DFT results

## V₃Co (Pm3̄n, no. 223), calculated at 600 K
r²SCAN results
remark: metallic, and in good metals electrons carry most of the heat; by r2SCAN, their part is 31 W/(m K) at 300 K; the lattice part leaves out scattering by electrons, so may be too high
lattice heat conductivity: 39 W/m·K
lattice contribution to thermal conductivity in the isotopically pure limit: 39 W/m·K
κ_L at 100 nm grain size: 27 W/m·K
phonon thermal diffusivity: 12 mm²/s
C_V per unit volume: 3.28 MJ/(m³ K)
heat-capacity-weighted anharmonic linewidth (% of frequency): 0.25